DFT results

According to r2SCAN+rVV10, BaBi₂O₆ (P-31m) has a cell volume (9 atoms) of 154.9 Å³.

According to MS1, Sr₂Ca₂Sb₂Te (I4/mmm) has a unit cell volume of 555.2 Å³, a number of atoms in the cell of 14 and a volume per atom of 39.66 Å³.